r2SCAN meta-GGA predicts that Na2BiF6 (P4_2/mnm, #136) has an electric field gradient (EFG) Vzz at sodium nuclei of 0.53 ×10²¹ V/m², an EFG asymmetry parameter η at the Na site of 0.58, an absolute value of eQV_zz/h at the sodium nucleus of 1.34 MHz, a highest-frequency Na NQR line of 0.709 MHz, an electric field gradient (EFG) Vzz at bismuth nuclei of -9.87 ×10²¹ V/m² and an EFG asymmetry parameter η at the Bi site of 0.88.